1. NiPbBO₄ (space group #37): PBE+U unit cell volume (Z = 8) 835.5 Å³
2. HgNa₂I₄ (space group #121): r2SCAN+rVV10 unit cell volume (14 atoms) 561.8 Å³, volume per atom 40.13 Å³
3. VTa₂CN₂ (space group #6): DFT (PBEsol) unit-cell volume (6 atoms) 64.13 Å³, volume per atom 10.69 Å³
4. In₄Pd₃Rh (space group #123): r2SCAN meta-GGA unit cell volume 137.5 Å³, number of formula units Z 1, volume per atom 17.19 Å³
5. Zr₃Sr₂BaO₉ (space group #164): MACE-MPA-0+D3(BJ) (machine-learned potential) unit cell volume (15 atoms) 221.3 Å³
6. In₂Sc₂YN₅ (space group #160): DFT-LDA cell volume (hexagonal axes, 30 atoms) 361.9 Å³
7. Sc₂InBSb₄ (space group #115): r2SCAN meta-GGA cell volume (8 atoms) 245.9 Å³
8. AgPt₂Ge (space group #12): PET-OMAD-S (machine-learned potential) unit cell volume 249.1 Å³, number of atoms in the cell 16
9. TaFe₂LiO₆ (space group #43): r2SCAN+U conventional cell volume (Z = 8) 868.8 Å³
10. Ga₄In₂PAs₅ (space group #25): AM05 cell volume V (Z = 1) 288.5 Å³
11. SnCrSrPbO₆ (space group #216): GAM cell volume V (Z = 4) 522.5 Å³, volume per atom 13.06 Å³
12. VNi₂Si (space group #26): MACE-MPA-0 (machine-learned potential) (remark: doubtful: it relaxed to a cell whose proportions differ from the given one's by over 8%) unit-cell volume (8 atoms) 91.69 Å³
13. Zr₅HfO₆ (space group #189): SevenNet-0 (machine-learned potential) conventional cell volume (Z = 1) 152.3 Å³
14. SnGeO₄ (space group #109): DFT-LDA unit cell volume 249.9 Å³, number of formula units Z 4
15. Ga₃PbCo₃Mn (space group #146): PET-OMat-S (machine-learned potential) (remark: doubtful: it relaxed to a cell whose proportions differ from the given one's by over 8%) unit cell volume (hexagonal axes, 24 atoms) 353.9 Å³, volume per atom 14.75 Å³
16. NiPd₅Co₆ (space group #71): DFT (PBEsol) (remark: doubtful: it relaxed to a cell whose proportions differ from the given one's by over 8%) conventional cell volume 296.2 Å³, number of atoms in the cell 24, volume per atom 12.34 Å³
17. AlGa₂P₃ (space group #156): PET-OMAD-S (machine-learned potential) unit cell volume (Z = 1) 121.4 Å³
18. Sc3Al (space group I4/mmm): PET-OMat-S (machine-learned potential) cell volume 174.5 Å³, number of formula units Z 2, volume per atom 21.82 Å³
19. Sc2SiSe (space group R-3m): r2SCAN meta-GGA unit cell volume (hexagonal axes) 247.7 Å³, number of formula units Z 3
20. CuRuSc₂ (space group #225): PET-OMAD-S (machine-learned potential) unit cell volume (16 atoms) 257.7 Å³, volume per atom 16.11 Å³
21. Sn₄Ge₇C (space group #156): PET-OMat-S (machine-learned potential) unit cell volume (Z = 1) 311.1 Å³
22. In₂NP (space group #156): CHGNet 0.3.0 (machine-learned potential) unit cell volume 82.92 Å³, number of atoms in the cell 4
23. molybdenum triselenide (space group #14): DFT (PBEsol) cell volume 701.5 Å³, number of atoms in the cell 32
24. Pb₂MgCaP₄ (space group #82): HSE06 hybrid DFT unit-cell volume 454.7 Å³, number of atoms in the cell 16, volume per atom 28.42 Å³